[DFT-r2SCAN] LiIn2SbO6 (Pc): ΔH_f = -1.83 eV per atom